| Crystal | Symmetry | Functional | V/N [Å^3/atom] |
|---|---|---|---|
| Ra2AcBiO6 | I4/m | r2SCANh | 18.1 |